Simulation summary

Ru6ZnSi5 (space group Immm) / r²SCAN / interband ε2 (0.5 eV) 30 / interband ε2 (0.75 eV) 9.2 / interband ε2 (1 eV) 4.3 / interband ε2 (1.25 eV) 2.6 / interband ε2 (1.5 eV) 3.2 / interband ε2 (2 eV) 7.2
Cu₄Ni₄Ca₃ (space group No. 217) / r²SCAN / interband ε2 (3 eV) 8.6 / interband ε2 (5 eV) 4.9
Ga₂Pd₄YLa (space group No. 187) / r²SCAN / interband ε2 (0.5 eV) 88 / interband ε2 (0.75 eV) 37 / interband ε2 (1 eV) 25 / interband ε2 (1.25 eV) 14 / interband ε2 (1.5 eV) 11 / interband ε2 (2 eV) 6.7